According to r2SCAN+rVV10 shifted to the HSE06 gap, Rb₂PoI₆ [No. 87] has a refractive index extrapolated to infinite wavelength of 2.40, a high-frequency dielectric constant of 5.76, a refractive index at 589 nm of 2.75, a Δn(λ → ∞) of 0.061, a birefringence (λ = 589 nm) of 0.131 and a direct-transition absorption onset at α = 1 × 10⁴ cm⁻¹ of 2.62 eV.
According to DFT (r2SCAN), CuScS₂ [No. 62] (at 300 kelvin) has a median free path of the heat carriers of 34 nm, a median group velocity v_g of the heat carriers of 2.9 km s⁻¹ and a median lifetime of the phonons responsible for heat conduction of 11 ps.
According to r2SCAN with HSE06 band edges, the Va_O defect in tetragonal zircon BiVO₄ [No. 141] (remark: further charges may be stable) has a zero-phonon line for hole capture in charge state +1 of 2.68 eV, a lattice reorganization energy λ (h⁺ capture, initial q = +1) of 1.10 eV, an avg. phonon energy (h⁺ capture at q = +1) of 67 meV, a lower limit on the Huang–Rhys factor for hole capture by a center of charge +1 of 16.5, a crossing-point barrier for nonradiative multiphonon hole capture by the center in charge state +1 of 0.57 eV and a photoluminescence peak energy for radiative recombination of a valence-band hole with the defect in charge state +1 of 1.58 eV.
At the HSE06 + spin-orbit coupling level, electrons in the conduction band of Bi₃AsSe₃ [No. 11] shows a peak thermoelectric power factor per relaxation time at 300 K of 9.8 ×10¹⁰ W/(m K² s), a peak thermoelectric power factor per relaxation time at 600 K of 30 ×10¹⁰ W/(m K² s) and a peak thermoelectric power factor per relaxation time at 900 K of 54 ×10¹⁰ W/(m K² s).
At the r2SCAN+U level, NaMgFeF₆ [No. 150] shows a valence band effective density of states N_v at 300 K of 1.9e+21 per cm³, a valence-band separation E_v1 − E_v2 within the VBM spin channel of 0.00 eV and a ΔE to VB top of opposite spin of 0.83 eV.
At the hybrid DFT (HSE06) level, Co₂SbBr₈ [No. 12] shows a theoretical minimum direct energy gap of 0.64 eV and a theoretical band-gap energy (incl. SOC) of 0.51 eV.
At the DFT (r2SCAN) level, Li₄PbGeO₆ [No. 5] shows a Pb-site V_zz of 12.2 ×10²¹ V/m², a Pb quadrupolar asymmetry parameter η_Q of 0.15, a Ge-site V_zz of -0.69 ×10²¹ V/m², a Ge quadrupolar asymmetry parameter η_Q of 0.39, a Ge NQCC (absolute value) of 3.27 MHz and a highest Ge NQR frequency of 0.538 MHz.
According to r2SCAN+rVV10, Cs2NbSeBr5 [I4mm] has a Nb NQCC (absolute value) of 72.3 MHz, a highest Nb NQR frequency of 12.1 MHz, a Se-site V_zz of -14.9 ×10²¹ V/m² and a Se quadrupolar asymmetry parameter η_Q of 0.00.
According to DFT (r2SCAN), Ti₄GaP [No. 124] has an imaginary part of the dielectric constant due to interband transitions at 0.5 eV of 66, an imaginary part of the dielectric constant due to interband transitions at 0.75 eV of 48, an imaginary part of the dielectric constant due to interband transitions at 1 eV of 36, an imaginary part of the dielectric constant due to interband transitions at 1.25 eV of 30, an imaginary part of the dielectric constant due to interband transitions at 1.5 eV of 27 and an imaginary part of the dielectric constant due to interband transitions at 2 eV of 22.
At the r2SCAN+rVV10 level, SbAsTe₃ [No. 159] shows an exfoliation energy of 16.3 meV/Å^2.
According to DFT (r2SCAN), BaPt₂InGa [No. 129] has an In NQCC (absolute value) of 19.9 MHz, a highest In NQR frequency of 3.32 MHz, a Ga-site V_zz of -3.69 ×10²¹ V/m², a Ga quadrupolar asymmetry parameter η_Q of 0.00, a Ga NQCC (absolute value) of 15.2 MHz and a highest Ga NQR frequency of 7.62 MHz.
According to r2SCAN+rVV10, glassy Te₀.₇Sb₀.₁₈Si₀.₀₇Se₀.₀₅ (remark: a learned potential made the glass) has a density ρ of 5.50 g/cc.
According to r2SCAN+U shifted to the HSE06 gap, FrUBr6 [R-3m] has a direct-transition absorption onset at α = 1 × 10⁴ cm⁻¹ of 2.82 eV, a theoretical absorption onset relative to the band gap of 0.08 eV, a direct-transition absorption onset at α = 10 × 10⁴ cm⁻¹ of 3.31 eV, a direct optical absorption coefficient α at λ = 589 nm of 0.00 per μm and a photovoltaic efficiency limit of a 0.5 μm film from direct optical transitions of 6.7 %.
At the DFT (r2SCAN) level, PdHfO4 [P2/c] shows a density ρ of 8.43 g/cc, an energy relative to competing phases of 92 meV/atom and a cohesive energy of 5.67 eV atom⁻¹.
At the DFT (r2SCAN) level, MoMnP [P-62m] shows a DOS at the Fermi level of 0.45 per eV per atom.
At the DFT (LDA) level, TiCo [No. 221] (remark: not the ground state; doubtful; without LO-TO splitting) shows a highest optical phonon frequency at Γ of 230 cm⁻¹.